Calculated properties

With DFT (r2SCAN), we obtain for CrAu4 (space group I4/m) an electric field gradient Vzz at Cr of -0.22 ×10²¹ V/m², a Cr-site field-gradient asymmetry parameter of 0.00, an unsigned quadrupole coupling constant (QCC) of Cr of 0.813 MHz and a highest-frequency Cr NQR line of 0.406 MHz.

Calculations on Sr2MgPt4As3 (space group P-4m2) with DFT (r2SCAN) yield a dip position in the reflection spectrum of 410 nm and a reflectance at the dip of 32 %.

Calculations on RuCoAl (space group Cmcm) (+1.6% equibiaxial strain in (001)) with PET-OMat-S (machine-learned potential) yield an energy relative to the unstrained structure of 7.088 meV atom⁻¹ and a mean in-plane stress σ∥ (positive = tensile) of 5.301 GPa.

Calculations on Ba7Ti4O15 (space group I4/mmm) with hybrid DFT (HSE06) yield a calculated minimum direct energy gap of 3.32 eV.